r²SCAN with HSE06 band edges predicts that a Mg vacancy (VMg) in MgSiP2 (Pna2_1, no. 33) (remark: further charges may be stable) has a ZPL energy for electron capture by the -1 charge state of 1.38 eV, a relaxation energy for electron capture in charge state -1 of 0.24 eV, a mean phonon energy E_ph for capture of an electron by the -1 charge state of 42 meV, a lower bound on the Huang–Rhys factor S for electron capture in charge state -1 of 5.7, a configuration-coordinate crossing-point barrier for electron capture by the -1 charge state of 1.36 eV and an emission peak energy for radiative electron capture in charge state -1 of 1.14 eV. r²SCAN with HSE06 band edges predicts that F on S's site in Mg2ZnS3 (Cc) (site 4a at 0.38 0.24 0.62) has a zero-phonon line energy E_ZPL for capture of a hole by the defect with charge 0 of 3.27 eV, a d_FC (hole capture, initial charge state 0) of 1.19 eV, a ⟨ħω⟩ (h⁺ capture, initial q = 0) of 28 meV, a lower bound on the HR factor for hole capture at charge 0 of 43.3, a classical activation energy for non-radiative capture of a hole by the defect with charge 0 of 0.90 eV and a peak photon energy emitted if hole capture by the 0 charge state is radiative of 2.08 eV. r²SCAN with HSE06 band edges gives a Hf vacancy (VHf) in tetragonal SrHfO3 (remark: The perfect crystal gains by a distortion that a defect or a carrier set off in another calculation, so it is probably unstable at 0 K, and these numbers are for the undistorted form) a ZPL energy for electron capture by the 0 charge state of 3.86 eV and a relaxation energy for electron capture in charge state 0 of 3.45 eV. r²SCAN with HSE06 band edges gives Ir on Y's site in Y3IrO6 (R-3) a zero-phonon line energy E_ZPL for capture of a hole by the defect with charge -2 of 1.95 eV, a d_FC (hole capture, initial charge state -2) of 0.56 eV, a ⟨ħω⟩ (h⁺ capture, initial q = -2) of 46 meV, a lower bound on the HR factor for hole capture at charge -2 of 12.1, a classical activation energy for non-radiative capture of a hole by the defect with charge -2 of 0.86 eV and a peak photon energy emitted if hole capture by the -2 charge state is radiative of 1.39 eV. r²SCAN+rVV10 with HSE06 band edges gives a K vacancy (VK) in potassium sodium gallium antimonide (K6Na3GaSb4) (P6_3/mmc, no. 194) (remark: further charges may be stable) a ZPL energy for electron capture by the 0 charge state of 0.82 eV, a relaxation energy for electron capture in charge state 0 of 0.51 eV, a mean phonon energy E_ph for capture of an electron by the 0 charge state of 15 meV, a lower bound on the Huang–Rhys factor S for electron capture in charge state 0 of 32.8 and a configuration-coordinate crossing-point barrier for electron capture by the 0 charge state of 0.05 eV. r²SCAN with HSE06 band edges predicts that a Si atom occupying a N lattice site (SiN) in Hf2ON2 (P1, no. 1) (1a site at (0.74, 0.49, 0.95)) (remark: further charges may be stable) has a zero-phonon line energy E_ZPL for capture of a hole by the defect with charge -1 of 2.97 eV, a d_FC (hole capture, initial charge state -1) of 0.48 eV, a ⟨ħω⟩ (h⁺ capture, initial q = -1) of 58 meV, a lower bound on the HR factor for hole capture at charge -1 of 8.2, a classical activation energy for non-radiative capture of a hole by the defect with charge -1 of 3.27 eV and a peak photon energy emitted if hole capture by the -1 charge state is radiative of 2.50 eV. r²SCAN with HSE06 band edges predicts that an Al atom occupying a Hf lattice site (AlHf) in calcium hafnium oxide (Ca6HfO8) (Fm-3m, no. 225) has a ZPL energy for electron capture by the 0 charge state of 4.32 eV, a relaxation energy for electron capture in charge state 0 of 1.31 eV, a mean phonon energy E_ph for capture of an electron by the 0 charge state of 56 meV, a lower bound on the Huang–Rhys factor S for electron capture in charge state 0 of 23.3, a configuration-coordinate crossing-point barrier for electron capture by the 0 charge state of 1.72 eV and an emission peak energy for radiative electron capture in charge state 0 of 3.01 eV. r²SCAN with HSE06 band edges gives an O vacancy (VO) in potassium cadmium oxide (K2CdO2) (Pbcn, no. 60) (remark: further charges may be stable) a zero-phonon line energy E_ZPL for capture of a hole by the defect with charge 0 of 1.68 eV, a d_FC (hole capture, initial charge state 0) of 0.68 eV, a ⟨ħω⟩ (h⁺ capture, initial q = 0) of 35 meV, a lower bound on the HR factor for hole capture at charge 0 of 19.4, a classical activation energy for non-radiative capture of a hole by the defect with charge 0 of 0.36 eV and a peak photon energy emitted if hole capture by the 0 charge state is radiative of 1.00 eV. r²SCAN with HSE06 band edges predicts that a Cr atom occupying a Ga lattice site (CrGa) in gallium aluminum arsenide (GaAl2As3) (Cc, no. 9) has a zero-phonon line energy E_ZPL for capture of a hole by the defect with charge -1 of 1.15 eV, a d_FC (hole capture, initial charge state -1) of 0.14 eV, a ⟨ħω⟩ (h⁺ capture, initial q = -1) of 29 meV, a lower bound on the HR factor for hole capture at charge -1 of 4.6, a classical activation energy for non-radiative capture of a hole by the defect with charge -1 of 1.90 eV and a peak photon energy emitted if hole capture by the -1 charge state is radiative of 1.02 eV. r²SCAN with HSE06 band edges predicts that a native O interstitial (O_i) in barium aluminum niobium oxide (Ba2AlNbO6) (Fm-3m, no. 225) has a zero-phonon line energy E_ZPL for capture of a hole by the defect with charge -1 of 3.53 eV, a d_FC (hole capture, initial charge state -1) of 2.14 eV, a ⟨ħω⟩ (h⁺ capture, initial q = -1) of 38 meV, a lower bound on the HR factor for hole capture at charge -1 of 55.6, a classical activation energy for non-radiative capture of a hole by the defect with charge -1 of 0.22 eV and a peak photon energy emitted if hole capture by the -1 charge state is radiative of 1.39 eV. r²SCAN+rVV10 with HSE06 band edges predicts that N on O's site in C2H5NaO6P2Zn (P21/c) (site 4e at 0.38 0.54 0.08) has a ZPL energy for electron capture by the 0 charge state of 3.38 eV, a relaxation energy for electron capture in charge state 0 of 1.28 eV, a mean phonon energy E_ph for capture of an electron by the 0 charge state of 101 meV, a lower bound on the Huang–Rhys factor S for electron capture in charge state 0 of 12.6, a configuration-coordinate crossing-point barrier for electron capture by the 0 charge state of 0.86 eV and an emission peak energy for radiative electron capture in charge state 0 of 2.10 eV. r²SCAN with HSE06 band edges gives a Be atom occupying a B lattice site (BeB) in NdGa3(BO3)4 (R32, no. 155) (9e (0.44, 0, 0.5)) (remark: further charges may be stable) a ZPL energy for electron capture by the 0 charge state of 5.26 eV, a relaxation energy for electron capture in charge state 0 of 1.25 eV, a mean phonon energy E_ph for capture of an electron by the 0 charge state of 74 meV, a lower bound on the Huang–Rhys factor S for electron capture in charge state 0 of 17.0, a configuration-coordinate crossing-point barrier for electron capture by the 0 charge state of 3.20 eV and an emission peak energy for radiative electron capture in charge state 0 of 4.01 eV. HSE06 gives an interstitial Al atom (Al_i) in B-Ta2O5 a zero-phonon line energy E_ZPL for capture of a hole by the defect with charge +2 of 4.17 eV, a d_FC (hole capture, initial charge state +2) of 0.84 eV, a ⟨ħω⟩ (h⁺ capture, initial q = +2) of 84 meV, a lower bound on the HR factor for hole capture at charge +2 of 9.9, a classical activation energy for non-radiative capture of a hole by the defect with charge +2 of 3.30 eV and a peak photon energy emitted if hole capture by the +2 charge state is radiative of 3.33 eV. r²SCAN with HSE06 band edges predicts that a native Lu interstitial (Lu_i) in lutetium tungsten oxide (Lu2WO6) (P2/c, no. 13) has a zero-phonon line energy E_ZPL for capture of a hole by the defect with charge +2 of 3.42 eV, a d_FC (hole capture, initial charge state +2) of 0.87 eV, a ⟨ħω⟩ (h⁺ capture, initial q = +2) of 73 meV, a lower bound on the HR factor for hole capture at charge +2 of 11.9, a classical activation energy for non-radiative capture of a hole by the defect with charge +2 of 1.87 eV and a peak photon energy emitted if hole capture by the +2 charge state is radiative of 2.55 eV. r²SCAN with HSE06 band edges gives V on Sn's site in inverse spinel Mg2SnO4 (Imma) a ZPL energy for electron capture by the +1 charge state of 2.48 eV, a relaxation energy for electron capture in charge state +1 of 0.87 eV, a mean phonon energy E_ph for capture of an electron by the +1 charge state of 78 meV, a lower bound on the Huang–Rhys factor S for electron capture in charge state +1 of 11.1, a configuration-coordinate crossing-point barrier for electron capture by the +1 charge state of 0.75 eV and an emission peak energy for radiative electron capture in charge state +1 of 1.61 eV. r²SCAN with HSE06 band edges gives a Si atom occupying a B lattice site (SiB) in dolomite-type BaTi(BO3)2 (remark: further charges may be stable; The perfect crystal gains by a distortion that a defect or a carrier set off in another calculation, so it is probably unstable at 0 K, and these numbers are for the undistorted form) a zero-phonon line energy E_ZPL for capture of a hole by the defect with charge 0 of 3.25 eV, a d_FC (hole capture, initial charge state 0) of 0.96 eV, a ⟨ħω⟩ (h⁺ capture, initial q = 0) of 99 meV, a lower bound on the HR factor for hole capture at charge 0 of 9.7, a classical activation energy for non-radiative capture of a hole by the defect with charge 0 of 1.37 eV and a peak photon energy emitted if hole capture by the 0 charge state is radiative of 2.29 eV. r²SCAN with HSE06 band edges gives a Ni atom occupying a Li lattice site (NiLi) in rubidium lithium molybdenum oxide (RbLiMoO4) (Cc, no. 9) a zero-phonon line energy E_ZPL for capture of a hole by the defect with charge 0 of 3.70 eV, a d_FC (hole capture, initial charge state 0) of 0.69 eV, a ⟨ħω⟩ (h⁺ capture, initial q = 0) of 67 meV, a classical activation energy for non-radiative capture of a hole by the defect with charge 0 of 3.28 eV, a peak photon energy emitted if hole capture by the 0 charge state is radiative of 3.01 eV and a free-to-bound emission linewidth at 300 K (hole capture in charge state 0) of 0.55 eV. r²SCAN with HSE06 band edges predicts that a Cl atom occupying an O lattice site (ClO) in orthorhombic Bi2SiO5 (Cmc2_1, no. 36) (site multiplicity 8, Wyckoff letter b, coordinates 0.25, 0.49, 0.22) (remark: further charges may be stable) has a zero-phonon line energy E_ZPL for capture of a hole by the defect with charge 0 of 3.82 eV, a d_FC (hole capture, initial charge state 0) of 1.16 eV, a ⟨ħω⟩ (h⁺ capture, initial q = 0) of 41 meV, a lower bound on the HR factor for hole capture at charge 0 of 28.2, a classical activation energy for non-radiative capture of a hole by the defect with charge 0 of 1.51 eV and a peak photon energy emitted if hole capture by the 0 charge state is radiative of 2.65 eV. r²SCAN with HSE06 band edges gives a Dy atom occupying a K lattice site (DyK) in KBH4 (P4_2/nmc, no. 137) a zero-phonon line energy E_ZPL for capture of a hole by the defect with charge +1 of 4.75 eV, a d_FC (hole capture, initial charge state +1) of 0.74 eV, a ⟨ħω⟩ (h⁺ capture, initial q = +1) of 74 meV, a lower bound on the HR factor for hole capture at charge +1 of 10.0, a classical activation energy for non-radiative capture of a hole by the defect with charge +1 of 5.44 eV and a peak photon energy emitted if hole capture by the +1 charge state is radiative of 4.01 eV. r²SCAN with HSE06 band edges predicts that interstitial O in W2O3(PO4)2 (Pnma) has a zero-phonon line energy E_ZPL for capture of a hole by the defect with charge 0 of 2.12 eV and a d_FC (hole capture, initial charge state 0) of 1.50 eV. r²SCAN+rVV10 with HSE06 band edges gives a Mg vacancy (VMg) in ordered Mg0.4Cd0.6Te0.2S0.8 (I-4m2, no. 119) (remark: further charges may be stable) a ZPL energy for electron capture by the -1 charge state of 1.23 eV, a relaxation energy for electron capture in charge state -1 of 0.53 eV, a mean phonon energy E_ph for capture of an electron by the -1 charge state of 25 meV, a lower bound on the Huang–Rhys factor S for electron capture in charge state -1 of 20.9, a configuration-coordinate crossing-point barrier for electron capture by the -1 charge state of 0.23 eV and an emission peak energy for radiative electron capture in charge state -1 of 0.70 eV. r²SCAN with HSE06 band edges predicts that an As vacancy (VAs) in titanium rhodium iridium arsenide (Ti2RhIrAs2) (Pm, no. 6) (site multiplicity 1, Wyckoff letter b, coordinates 0.12, 0.5, 0.88) (remark: further charges may be stable) has a zero-phonon line energy E_ZPL for capture of a hole by the defect with charge -1 of 0.88 eV, a d_FC (hole capture, initial charge state -1) of 0.10 eV, a peak photon energy emitted if hole capture by the -1 charge state is radiative of 0.78 eV and a free-to-bound emission linewidth at 300 K (hole capture in charge state -1) of 0.17 eV. r²SCAN with HSE06 band edges predicts that a C atom occupying a N lattice site (CN) in lithium nitride (LiN3) (C2/m, no. 12) (Wyck. 2d, x/a = 0, y/b = 0.5, z/c = 0.5) (remark: further charges may be stable) has a ZPL energy for electron capture by the 0 charge state of 2.68 eV, a relaxation energy for electron capture in charge state 0 of 1.15 eV, a mean phonon energy E_ph for capture of an electron by the 0 charge state of 57 meV, a lower bound on the Huang–Rhys factor S for electron capture in charge state 0 of 20.4, a configuration-coordinate crossing-point barrier for electron capture by the 0 charge state of 0.51 eV and an emission peak energy for radiative electron capture in charge state 0 of 1.53 eV. HSE06 predicts that an O vacancy (VO) in normal spinel MgAl2O4 (remark: further charges may be stable) has a ZPL energy for electron capture by the +2 charge state of 3.72 eV and a mean phonon energy E_ph for capture of an electron by the +2 charge state of 64 meV.